DFT results

| Crystal | Space group | Functional | Cell volume (Z = 4) [Å³] |
|---|---|---|---|
| Ca-Cu-In compound CaCu₃In₂ | Cmcm | DFT-r2SCAN | 463.2 |